DFT results

Sn₃Ti₅O (P6₃/mcm), (0001) facet
functional: r²SCAN
work function Φ: 3.4 eV

CuErGe (P6₃mc), (0001) facet, Er-terminated, with Ge beneath
functional: r²SCAN
work function Φ: 3.7 eV

CdHgTeSe (R3m), (0001) facet, Cd-terminated, with Se beneath
functional: r2SCAN+rVV10
work function Φ: 3.4 eV

hexagonal NbSi₂, (101̄1) facet, terminated by 2 Si, with Si beneath
functional: r²SCAN
work function Φ: 5.0 eV
measured: NbSi2 (P6222): work function 4.2 eV